Calculated properties

Compound & Symmetry & Method & Maximum harvesting FOM (e$_{31}$,f)²/(ε_0ε_r) [GPa] \\
\hline
Na$_{2}$S$_{4}$O$_{6}$·2H$_{2}$O & C2, #5 & r2SCAN & 0.94 \\